Calculated properties

r²SCAN run on cubic CaCsBr3 finished: volume of the conventional unit cell = 186.6 Å³, number of atoms in the cell = 5
rigid-ion Morse (force field) run on m-ZrO2 finished: volume of the conventional unit cell (12 atoms) = 141.6 Å³
r²SCAN run on TiNiAl2 in Fm-3m (remark: doubtful) finished: volume of the conventional unit cell = 223.0 Å³, number of atoms in the cell = 16
r²SCAN run on tetragonal RuFeYSi2 in I-4m2 finished: volume of the conventional unit cell (10 atoms) = 159.6 Å³, volume per atom = 15.96 Å³
r2SCAN+rVV10 run on monoclinic Bi3Al2Cs3 in P2_1/m finished: volume of the conventional unit cell (16 atoms) = 628.3 Å³
r2SCAN+rVV10 run on monoclinic CsNbAs2O8 in C2/m finished: volume of the conventional unit cell (24 atoms) = 413.5 Å³
r2SCAN+rVV10 run on monoclinic BeSbF5 in C2/m finished: volume of the conventional unit cell (Z = 8) = 905.0 Å³
r2SCAN+rVV10 run on 3R-WSe2 in R3m finished: volume of the conventional unit cell (hexagonal axes, 9 atoms) = 186.4 Å³, volume per atom = 20.71 Å³
CHGNet 0.3.0 (machine-learned potential) run on ErPtBi in F-43m finished: volume of the conventional unit cell = 302.4 Å³, number of atoms in the cell = 12
GGA-PBEsol run on Nb2CuC in P63/mmc finished: volume of the conventional unit cell (8 atoms) = 109.4 Å³
r2SCAN+rVV10 run on BaHgSe2 in Amm2 finished: volume of the conventional unit cell = 497.0 Å³, number of atoms in the cell = 16, volume per atom = 31.06 Å³
GGA-PBEsol run on MnNi2Sb in P63/mmc finished: volume of the conventional unit cell (8 atoms) = 112.5 Å³, volume per atom = 14.06 Å³
r2SCAN+rVV10 run on rhombohedral Cu in R-3m finished: volume of the conventional unit cell (hexagonal axes) = 101.6 Å³, number of atoms in the cell = 9
HSE run on orthorhombic BiZnBa2Sb in Cmc2_1 finished: volume of the conventional unit cell (Z = 4) = 751.8 Å³, volume per atom = 37.59 Å³
PET-OMat-S (machine-learned potential) run on monoclinic Sc4Te3S4 in C2/m finished: volume of the conventional unit cell = 526.9 Å³, number of formula units Z = 2, volume per atom = 23.95 Å³
r²SCAN run on tetragonal RuLaCs2O6 in I4/mmm finished: volume of the conventional unit cell = 325.7 Å³, number of atoms in the cell = 20
r²SCAN run on rhombohedral ThZrCN4 in R3m finished: volume of the conventional unit cell (hexagonal axes, Z = 3) = 333.5 Å³
optB86b-vdW run on hexagonal SnNaP in P6_3mc finished: volume of the conventional unit cell = 152.6 Å³, number of atoms in the cell = 6
r2SCAN+rVV10 run on trigonal Be2CaP2 in P-3m1 finished: volume of the conventional unit cell (5 atoms) = 79.55 Å³
DFT-LDA run on cubic LaAlO3 in Pm-3m finished: volume of the conventional unit cell = 52.44 Å³, number of formula units Z = 1
r²SCAN run on orthorhombic GaIn2Mg8 in Immm finished: volume of the conventional unit cell = 485.3 Å³, number of atoms in the cell = 22
HSE run on orthorhombic In3AlMo2Sc in Fmm2 finished: volume of the conventional unit cell (Z = 4) = 532.0 Å³
PET-OMat-S (machine-learned potential) run on tetragonal GaIn4As5 in I-4 finished: volume of the conventional unit cell = 567.7 Å³, number of atoms in the cell = 20, volume per atom = 28.38 Å³
PET-OMat-S (machine-learned potential) run on FeO in Fm-3m finished: volume of the conventional unit cell = 84.74 Å³, number of formula units Z = 4